First-principles data

HSE06 gives Cd2Nb2O7 (Ima2) a calculated minimum direct band gap of 4.00 eV.

r2SCAN predicts that OsKRb$_{2}$O$_{4}$ (I4/mmm) has a formation energy relative to the convex hull of 0.0 meV/atom, an E$_{coh}$ of 4.24 eV per atom, a density of 4.99 g/cm^3 and a spin-orbit-corrected formation energy per atom of -1.515 eV per atom.

r2SCAN gives Au (R-3m) a reflectance at a wavelength of 450 nm of 49 %, a reflectance at a wavelength of 550 nm of 55 %, a reflectance at a wavelength of 633 nm of 82 % and a reflectance at a wavelength of 650 nm of 87 %.

PBEsol predicts that Al$_{3}$Pt$_{3}$ZrHf$_{2}$ (Amm2) (remark: doubtful: the cell and its end members may not have kept one structure) has an excess enthalpy over a mechanical mixture of P-62m HfPtAl and P-62m ZrPtAl of -0.264 meV/atom.

PBEsol predicts that the SnNb$_{2}$Hf(212) surface (P4$_{2}$/mmc) has a WF of 3.85 eV.

r²SCAN+rVV10 with HSE06 band edges gives aluminum nitride (10-10) [P6$_{3}$mc] grown on distrontium germanide (100) [Pnma] a ΔE$_{v}$ (AlN relative to Sr$_{2}$Ge) of -3.32 eV and a ΔE$_{c}$ (AlN relative to Sr$_{2}$Ge) of 1.54 eV.

HSE06 predicts that CoOs$_{3}$Sc$_{2}$ (R-3m) has a ΔE$_{f}$ of -0.39 eV per atom.

r²SCAN+rVV10 gives HgBeTe2 (Cm) a bulk elastic modulus of 51 GPa.